Computed values

Zn4Cd11CaSe16 (space group I-42m); hybrid DFT (HSE06); computed E_g (with SOC): 1.70 eV
ordered Hg0.5Zn0.5Se0.5S0.5 (space group R3m); AMSET (on r2SCAN's bands); electron mobility in the cell: 588.1 cm²/Vs; hole mobility μ_p in the solar cell: 22.3 cm²/Vs
K2Ga2O7B2 (space group P321); DFT (r2SCAN); vibrational frequency with the highest IR intensity: 1255 cm⁻¹; maximum IR mode intensity: 4959 km/mol; ΣI_IR: 8336 km/mol; highest polar LO phonon frequency: 1371 cm⁻¹
Sn3Nb12Sb (space group Pmmm); DFT (r2SCAN); orbital-resolved DOS at E_F for Nb 4d (eV⁻¹ per Nb atom): 1.63; orbital-resolved DOS at E_F for Sn 5s (eV⁻¹ per Sn atom): 0.037; orbital-resolved DOS at E_F for Sn 5p (eV⁻¹ per Sn atom): 0.35; orbital-resolved DOS at E_F for Sb 5s (eV⁻¹ per Sb atom): 0.033; orbital-resolved DOS at E_F for Sb 5p (eV⁻¹ per Sb atom): 0.19
Pt3YBa4O12 (space group C2/m); hybrid DFT (HSE06); computed E_g (one spin channel): 3.87 eV
Zr2Hf2P3O (space group Cmmm); DFT (r2SCAN); a-axis lattice constant: 7.193 Å; unit cell dimension b: 10.21 Å; c-axis length: 3.609 Å; density ρ: 8.122 g/cc; ⟨d_NN⟩: 2.499 Å; mean Zr–neighbor distance (6 nearest neighbors): 2.553 Å
CsLiFeCrV2O9 (space group P21/m); DFT (r2SCAN); energy gain ΔE of the spin-spiral (SS) state vs. the lowest collinear state: 1.6 meV per magnetic atom; spin rotation per unit length along the spiral propagation direction: 292 ° per nm; spin-spiral period: 12 Å; deviation from collinearity of the nearest mutually rotated spins in the spin spiral: 84 deg
BaIr2Sn2 (space group P4/nmm); DFT (r2SCAN); NN Ir–Sn separation: 2.68 Å; NN Ba–Sn separation: 3.51 Å
NbMnP2O6 (space group P-1); r2SCAN+U+rVV10; formation energy per atom: -2.33 eV/atom
Ta2C(10-10)/MgNb2O6(110); r2SCAN+rVV10; shortest film–substrate distance: 2.00 Å; interface dipole: 0.138 eV
RhCo6Fe5 (space group Cmmm); DFT (r2SCAN); magnetisation μ_0M: 2.23 T; spin polarization at the Fermi level: -56 %
Zr2NiAl (space group Pmm2); PET-OMat-S (machine-learned potential); shear modulus (VRH average): 17.36 GPa; E_VRH: 49.35 GPa; polycrystalline Poisson's ratio ν (Hill average): 0.421; v_L (polycrystal): 4.545 km s⁻¹; transverse wave speed c_T in a polycrystalline solid: 1.678 km s⁻¹; Debye characteristic temperature from elastic data: 216.2 K
Sn4Mg (space group I4/mmm); DFT (r2SCAN); principal component of the electric field gradient at the magnesium site: 2.03 ×10²¹ V/m²; Mg quadrupolar asymmetry parameter η_Q: 0.00; absolute value of the nuclear quadrupole coupling constant of magnesium: 9.77 MHz; position of the highest-frequency peak in the magnesium NQR spectrum: 2.93 MHz; principal component of the electric field gradient at the tin site: -12.0 ×10²¹ V/m²; Sn quadrupolar asymmetry parameter η_Q: 0.75
73.4SiO2–19.6Y2O3–7Al2O3 glass (mol%); a learned potential; density ρ: 3.233 g/cc; number density: 72.000 atoms/nm³; mean cationic coordination number: 4.800
Sn3Pd4Ca2 (space group Cmce); DFT (r2SCAN); density of states at the Fermi level with spin-orbit coupling: 0.39 per eV per atom
In0.25Ga0.75As0.6875Sb0.3125/Al0.5Ga0.5As0.375Sb0.625 interface, coherently strained to (001)-oriented InP; HSE06+SOC; barrier height for electrons going from In0.25Ga0.75As0.6875Sb0.3125 to Al0.5Ga0.5As0.375Sb0.625: 0.775 eV; barrier height for holes going from In0.25Ga0.75As0.6875Sb0.3125 to Al0.5Ga0.5As0.375Sb0.625: 0.0182 eV; computed energy gap of In0.25Ga0.75As0.6875Sb0.3125: 0.550 eV; computed energy gap of Al0.5Ga0.5As0.375Sb0.625: 1.34 eV